Computed values

## Ni3N [P6_322, hexagonal]
r2SCAN results
product of λ and the phonons' mean square energy in r2SCAN, with any correction for spin-orbit coupling: 345 meV²
logarithmic mean energy of the phonons that couple: 23.0 meV

## Sc5CN4 [I4/m]
r2SCAN results
product of λ and the phonons' mean square energy in r2SCAN, with any correction for spin-orbit coupling: 513 meV²
logarithmic mean energy of the phonons that couple in r2SCAN, with any correction for spin-orbit coupling: 43.7 meV

## GeSiTe3 [P-31m, trigonal]
Eliashberg theory (on r2SCAN's linear response, with PBEsol's spin-orbit correction) results
product of λ and the phonons' mean square energy in r2SCAN, with any correction for spin-orbit coupling: 133 meV²
logarithmic mean energy of the phonons that couple in r2SCAN, with any correction for spin-orbit coupling: 9.3 meV

## Bi2PtZr6 [P-62m, hexagonal]
Eliashberg theory (on r2SCAN's linear response, with PBEsol's spin-orbit correction) results
product of λ and the phonons' mean square energy in r2SCAN, with any correction for spin-orbit coupling: 95 meV²
logarithmic mean energy of the phonons that couple in r2SCAN, with any correction for spin-orbit coupling: 12.9 meV